First-principles data

TiPdSi (P63mc, #186) | DFT-r2SCAN | cell volume 91.16 Å³ | number of atoms in the cell 6
ordered Si0.5Sn0.5 (P3m1, #156) | DFT-PBE | cell volume 223.2 Å³ | number of atoms in the cell 8
ErMn2Ge2 (I4/mmm, #139) | DFT-r2SCAN | cell volume 177.8 Å³ | number of atoms in the cell 10
Sn3S5Te (P31m, #157) | rev-vdW-DF2 | cell volume (Z = 1) 223.0 Å³ | volume per atom 24.78 Å³
AgCrTiS4 (P2/m, #10) | DFT-PBEsol | cell volume (7 atoms) 125.9 Å³
RbNaLiH3 (Imm2, #44) | MACE-MPA-0 (machine-learned potential) | cell volume 190.1 Å³ | number of formula units Z 2 | volume per atom 15.84 Å³
NaTl-type LiZn | DFT-r2SCAN | cell volume 226.8 Å³ | number of atoms in the cell 16
NbRuFe4 (F-43m) | DFT-r2SCAN | cell volume (Z = 4) 316.2 Å³ | volume per atom 13.17 Å³